Computed values

Be1 S5 Zn4 in I$\bar{4}$m2, #119 by PET-OMAD-S (machine-learned potential) => energy of formation -0.87 eV per atom
Mo1 P4 in C2/c, #15 by r2SCAN => plasma frequency 0.95 eV, rms Fermi velocity 3.16 ×10⁵ m/s, resistivity times mean free path 179 ×10⁻¹⁶ Ω m², lowest plasma frequency 0.84 eV, highest plasma frequency 1.00 eV, resistivity times mean free path along best axis 163 ×10⁻¹⁶ Ω m²